| compound | space group | functional | surface formation energy calculated within the random-phase approximation (RPA) [J m⁻²] |
|---|---|---|---|
| Li2CuAl | F-43m | RPA on RPBE's orbitals, for r2SCAN's lowest face | 0.90 |